Simulation summary

PBEsol gives a (110)-oriented surface of ordered W0.5Mo0.5Si in #99 (d_slab = 6.7 Å) (remark: doubtful) a DOS within ~0.2 eV of EF of 0.596 states/eV per atom. PBEsol+D3 gives BaCaHP in #186 an E_form of -0.92 eV/atom. LAK predicts that a two-dimensional structure of ClCrO (-1% in-plane uniaxial strain perpendicular to the shortest lattice vector) has a highest spin magnetic moment among all atomic sites of 2.910 μB. r2SCAN+rVV10 with HSE06 band edges gives Cu (100) deposited on ZnSe (100) (remark: this method failed a lab check: a barrier's change between two metals on one substrate) an n-SBH of 1.45 eV and a p-SBH of 0.90 eV. Experimentally, Cu on ZnSe has a Schottky barrier for electrons of 1.1 eV (300 K, vacuum cleaved, photoresponse). r2SCAN predicts that Y3Zn in #71 has a per-atom electron population of the occupied Y(4d) states of 2.2, a band center ε_4d − EF of occupied Y states of -1.04 eV, a per-atom electron population of the occupied Zn(3d) states of 9.9 and a band center ε_3d − EF of occupied Zn states of -7.07 eV. r2SCAN shifted to the HSE06 gap gives NpO6Rb2Y2 in #12 an optical absorption edge at 1 μm⁻¹ (direct transitions only) of 4.64 eV, a calculated absorption onset energy minus bandgap of 1.05 eV, an optical absorption edge at 10 μm⁻¹ (direct transitions only) of 6.69 eV, a direct absorption coefficient at 589 nm of 0.00 per μm and a η_max of an ideal 0.5 μm thick solar cell (direct transitions only) of 0.1 %. r2SCAN gives Sr3Cu2Zn2As4 in P-3m1 a bulk/shear modulus ratio of 1.49, a speed of longitudinal sound waves of 4.64 km/s, a shear-wave speed cs of 2.76 km/s, a Debye sound velocity vD of 3.05 km/s, a TD of 323 K and a theoretical minimum κL of 0.71 W/m·K. r2SCAN gives CeHf3O8 in #1 a largest linear electro-optic coefficient of 7.00 pm/V, a maximum n³r of 86.3 pm/V and a largest n³r divided by the dielectric constant along the field of 2.72 pm/V. r2SCAN gives Ca2Pt4Sn3Zn in #115 a width of the energy range where the principal components of Re ε differ in sign of 0.00 eV and an average imaginary part of the interband relative permittivity (800–2500 nm) of 37. r2SCAN predicts that As36Co10Fe2K3 in #147 has a bulk modulus B0 of 119 GPa. r2SCAN with HSE06 band edges predicts that Sn vacancy in BaCu2SnS4 in P3121 has a number of unpaired electrons (q = +2) of 0.00, a number of unpaired electrons (q = +1) of 1, a number of unpaired electrons (q = -1) of 1 and a number of unpaired electrons (q = -2) of 0.00. r2SCAN gives Ba2NpO6Ru in #225 a valence band effective density of states Nv at 300 K of 1.1e+20 cm⁻³, a valence-band separation Ev1 − Ev2 within the VBM spin channel of 0.00 eV and an energy separation between the spin-up and spin-down valence-band maxima of 0.41 eV.